Computed values

compound, symmetry, system, theory, remark, result
Hf2FeZn, P4/mmm, -, DFT-r2SCAN, "metallic, and in good metals electrons carry most of the heat", bulk over shear modulus 2.12; longitudinal sound speed 4.21 km/s; transverse sound speed 2.27 km/s; mean sound speed 2.53 km/s; Debye temperature 294 K; minimum lattice thermal conductivity 0.74 W/(m K)
SnTiSe2Te2, P3m1, pressurized to 1.5 GPa, PBEsol+DMFT, -, largest lasting moment of a d shell in the paramagnet 0.086 μB; largest instantaneous moment of a d shell 1.496 μB; mass enhancement of the quasiparticles 1.065